Computed values

PrOF [P4/nmm] / GGA-PBEsol / unit cell volume (Z = 2) 77.01 Å³
LuFe2Ga2 [I4/mmm] / r²SCAN / unit cell volume (Z = 2) 160.5 Å³
monoclinic Sn$_3$S$_4$Se$_2$ [C2/m] / rVV10 / unit cell volume 448.1 Å³ / number of atoms in the cell 18 / volume per atom 24.89 Å³
orthorhombic CuSe$_3$Br [Pmna] / HSE06+D3 / unit cell volume 466.6 Å³ / number of formula units Z 4 / volume per atom 23.33 Å³
monoclinic ordered Hg$_{0.25}$Zn$_{0.75}$Te$_{0.25}$Se$_{0.75}$ [Cm] / r²SCAN / unit cell volume 412.3 Å³ / number of atoms in the cell 16
KZnSO4F [C2/c] / GGA-PBEsol / unit cell volume 417.4 Å³ / number of atoms in the cell 32
orthorhombic magnesium zirconium titanium oxide MgZrTiO$_5$ [Cmc2$_1$] / PET-OMat-S+D3(BJ) (machine-learned potential) / unit cell volume (32 atoms) 399.3 Å³
HgAlInTe4 [C2] / GGA-PBEsol / unit cell volume 458.2 Å³ / number of formula units Z 2
trigonal indium niobium telluride InNbTe$_3$ [P3] / r2SCAN+rVV10 / unit cell volume 1884 Å³ / number of atoms in the cell 60 / volume per atom 31.40 Å³
cubic antiperovskite Ca$_3$SiO / MS2 / unit cell volume 104.2 Å³ / number of atoms in the cell 5 / volume per atom 20.83 Å³
Y(CO3)(OH) [P212121] / r²SCAN / unit cell volume 285.0 Å³ / number of atoms in the cell 28 / volume per atom 10.18 Å³
Ba3SiO5 [P-43m] / r²SCAN / unit cell volume 165.3 Å³ / number of formula units Z 1